Calculated properties

We ran r²SCAN+rVV10 with HSE06 band edges on Te vacancy in Cd5TeS4 [I-4m2] and found that its (0/2+) defect level above the top of the valence band is 0.62 eV and its (0/2+) defect level below the bottom of the conduction band is 0.76 eV.